- tetragonal TaMoN (space group P4/nmm), (001) face: RPBE RPBE-calculated hydrogen adsorption energy ΔE_H* -0.30 eV
- orthorhombic Rh₂S₃ (space group Pbcn), using the r²SCAN-relaxed structure: r2SCANh theoretical E_gap 1.04 eV; vs observed: band gap = 0.8 eV (orthorhombic, thermal gap)
- a-ZrO₂ with an Ir₃V metal gate: DFT-r2SCAN (remark: a learned potential made the glass) electrode work function (WF) after interface cleavage 4.615 eV, unrelaxed work of adhesion 2.449 J/m2
- NaRuO3 (space group R-3c): DFT-PBEsol lowest optical phonon frequency at Γ (imaginary shown as negative) 78.56 cm-1
- delafossite LuAgO₂ (space group R-3m), mobile holes (h⁺): r2SCAN + spin-orbit coupling (S²σ/τ)_max at T = 300 K 30 ×10¹⁰ W/(m K² s), (S²σ/τ)_max at T = 600 K 62 ×10¹⁰ W/(m K² s), (S²σ/τ)_max at T = 900 K 79 ×10¹⁰ W/(m K² s)
- Tl2Dy2NpS6 (space group C2/m): r2SCAN+rVV10 (remark: 4f levels left out) hull distance 26 meV atom⁻¹, density 6.31 g/cm³, total magnetic moment without the 4f contribution 0.00 μB per formula unit, formation enthalpy with spin-orbit coupling -1.715 eV atom⁻¹
- monoclinic Mg₂VI₆ (space group C2/m), freestanding sheet, 2-layer slab: HSE06+D3(BJ) net magnetic moment μ 0.33 μB/atom
- monoclinic Ca₂NiZn (space group P2₁/m): DFT-r2SCAN N_3d(EF) of Ca in states/(eV·Ca atom) 0.44, N_3d(EF) of Ni in states/(eV·Ni atom) 0.40, N_3d(EF) of Zn in states/(eV·Zn atom) 0.008
- orthorhombic BaZnF₄ (space group Cmc2₁), mobile holes (h⁺): HSE06 + spin-orbit coupling S (900 K, doping 1e+18 cm⁻³) 864 uV/K, S (900 K, doping 1e+19 cm⁻³) 666 uV/K, S (900 K, doping 1e+20 cm⁻³) 467 uV/K, S (900 K, doping 1e+21 cm⁻³) 266 uV/K
- hexagonal KBrF₂ (space group P6₃/mmc): BEEF-vdW electron band mass 1.12 m_e
- Sr3Ag2In4 (space group C2/m): DFT-r2SCAN (remark: metallic, and in good metals electrons carry most of the heat) electron thermal conductivity ke at 300 K (WF law) 19 W/m-K, B/G ratio 1.64, speed of sound (longitudinal) 3.48 km s⁻¹, speed of sound (transverse waves) 2.02 km s⁻¹, mean acoustic wave velocity 2.24 km s⁻¹, Debye temperature TD 218 K, κph,min 0.45 W/m-K
- tetragonal YAgOSe (space group P4/nmm): DFT-r2SCAN electric field gradient Vzz at Ag -1.86 ×10²¹ V/m², Ag quadrupolar asymmetry parameter ηQ 0.00, electric field gradient Vzz at Y 8.75 ×10²¹ V/m², Y quadrupolar asymmetry parameter ηQ 0.00, electric field gradient Vzz at O 0.41 ×10²¹ V/m², O quadrupolar asymmetry parameter ηQ 0.00
- tetragonal Sr₂Rh₄ZnSn₃ (space group P-4m2): DFT-HSE06 bulk modulus B 100 GPa
- trigonal BaMg₂P₂ (0001) covered by rhombohedral Ga₂O₃ (0001): r2SCAN+rVV10 work of separation per unit area 1.90 J/m2, shortest distance across the interface 1.99 Å, dipole potential step across the interface 0.40 eV
- BiNiIn2O6 (space group R3): r2SCAN+U volume per atom 12.7 A^3/atom
- rhombohedral Cu₂AgB (space group R3m): r2SCAN+SOC theoretical E_gap 0.00 eV
- monoclinic Ba₂YAg₅S₆ (space group C2/m): Boltzmann equation in r2SCAN directionally averaged lattice thermal conductivity κL at 300 K from the r2SCAN phonon BTE 0.63 W/m-K, lattice thermal conductivity along the least conductive direction at 300 K (BTE, r2SCAN) 0.43 W/m-K, ratio of maximum to minimum directional lattice thermal conductivity at 300 K from the Boltzmann transport equation with the r2SCAN functional 1.83, mean relative spectral width of the phonon modes at 300 K from Boltzmann transport theory at the r²SCAN level 7.70 %, fraction of the phonon thermal conductivity carried by interband tunneling at 300 K (r2SCAN BTE) 30.50 %
- tetragonal Al₄Ni₃Ag (space group P-4m2), -0.8% strain applied along the [001] axis: DFT-r2SCAN lattice parameter a 3.701 Å, unit-cell parameter c 7.689 Å, density 6.177 g/cm³, mean NN distance 2.509 Å, shortest Ni–neighbor distance in the first coordination shell 2.495 Å, longest Ni–neighbour distance in the first coordination sphere 2.853 Å
- BaCo2(PO4)2 (space group P-3): r2SCAN+U and HSE06 frequency of the strongest IR mode 972 cm-1, integrated molar absorption coefficient of the strongest IR band 4046 km/mol, infrared intensity sum 8422 km/mol, wavenumber of the highest-lying longitudinal polar phonon 1273 cm-1
- orthorhombic Y₆MgAl₅ (space group Cmmm): DFT-r2SCAN TCR at 300 K 0.36 % per K, specific electrical resistance at 77 K 4.4 uOhm cm, 8 nm wire resistivity at 300 K along the best of three axes 52 uOhm cm, 300 K current-weighted mean free path of conduction electrons 10 nm, Drude momentum relaxation time at 300 K 20 fs, electron thermal conductivity ke at 300 K (WF law) 27 W/m-K
- hexagonal ScMgIr (space group P-62m): DFT-r2SCAN modulus of the magnesium nuclear quadrupole coupling e²Qq/h 4.37 MHz, highest pure quadrupole resonance frequency of magnesium 1.31 MHz
- orthorhombic AuZnAl (space group Fddd): DFT-r2SCAN absorption cross section per unit volume of a small sphere in water from 400 to 700 nm 28 μm²/μm³, absorption cross section per unit volume of a small sphere in water from 700 to 1350 nm 1.5 μm²/μm³
- monoclinic ZnFeVO₄ (space group C2/m): r2SCAN+U B/G ratio 2.63, speed of sound (longitudinal) 7.30 km s⁻¹, speed of sound (transverse waves) 3.67 km s⁻¹, mean acoustic wave velocity 4.12 km s⁻¹, Debye temperature TD 556 K, κph,min 1.7 W/m-K
- rhombohedral Co₂Ti₃P₆TeO₂₄ (space group R3): r2SCAN+U hull distance 92 meV atom⁻¹, density 3.57 g/cm³, formation enthalpy with spin-orbit coupling -2.424 eV atom⁻¹
- tetragonal Mg₂HgZn₂Se₅ (space group I-4m2), mobile holes (h⁺): r2SCAN + spin-orbit coupling S (900 K, doping 1e+18 cm⁻³) 698 uV/K, S (900 K, doping 1e+19 cm⁻³) 500 uV/K, S (900 K, doping 1e+20 cm⁻³) 304 uV/K, S (900 K, doping 1e+21 cm⁻³) 121 uV/K
- triclinic Cr₃(P₂O₇)₂ (space group P-1): r2SCAN+U hull distance 6 meV atom⁻¹, density 3.54 g/cm³
- half-Heusler TiNiGe, for T = 600 K: DFT-r2SCAN median mean free path of heat-carrying phonons 22 nm, median group velocity of heat-carrying phonons 3.4 km s⁻¹, median phonon lifetime (heat-carrying modes) 5.9 ps
- monoclinic K₂NbBr₆ (space group P2₁/c): r2SCAN+rVV10 electric field gradient Vzz at K 0.53 ×10²¹ V/m², K quadrupolar asymmetry parameter ηQ 0.53, modulus of the potassium nuclear quadrupole coupling e²Qq/h 0.769 MHz, highest pure quadrupole resonance frequency of potassium 0.402 MHz, electric field gradient Vzz at Nb 11.5 ×10²¹ V/m², Nb quadrupolar asymmetry parameter ηQ 0.98
- cubic Laves phase GdAl₂, (100) face, half a plane of Gd termination above 2 Al: DFT-r2SCAN WF 3.24 eV
- trigonal Cd₃PCl₃ (space group P-3m1): GW (G0W0 from r2SCAN) theoretical E_gap 3.39 eV; vs observed: Cd3PCl3 (phase not stated): optical gap = 2.7 eV (UV-visible absorption)
- NaPbF3 (space group R3c): r2SCAN shifted to the HSE06 gap + spin-orbit coupling refractive index in the long-wavelength limit 1.68, ε_inf 2.84, index of refraction at 589 nm 1.72, long-wavelength birefringence 0.002, Δn(589 nm) 0.002, Abbe number 30
- trigonal SrMgPt₂Zn₂ (space group P-3m1): DFT-r2SCAN 11 component of the elastic stiffness tensor in Voigt notation 147 GPa, 12 component of the elastic stiffness tensor in Voigt notation 94.1 GPa, 13 component of the elastic stiffness tensor in Voigt notation 43.5 GPa, 33 component of the elastic stiffness tensor in Voigt notation 94.2 GPa, 44 component of the elastic stiffness tensor in Voigt notation 27.4 GPa, 14 component of the elastic stiffness tensor in Voigt notation -1.2 GPa